Calculated properties

| formula | space group | method | result |
|---|---|---|---|
| C10H9ClN2O | P-1, No. 2 | r2SCAN+rVV10 | elastic stiffness constant C24 -0.3 GPa; elastic stiffness constant C25 0.6 GPa; elastic stiffness constant C26 -1.5 GPa; elastic stiffness constant C34 6.4 GPa; elastic stiffness constant C35 -1.1 GPa; elastic stiffness constant C36 0.0 GPa |
| YBiS | P4/nmm, No. 129 | r2SCAN+rVV10 | density of states at the Fermi level with spin-orbit coupling 0.29 per eV per atom |